Calculated properties

formula	symmetry	case	functional	DFT-r2SCAN COOH adsorption energy [eV]	DFT-r2SCAN HCOO adsorption energy [eV]	E_ads(COOH) − E_ads(HCOO) (r2SCAN) [eV]
Ag2FeS3(110)	Cc	slab: large	r2SCAN meta-GGA	-1.21	0.02	-1.220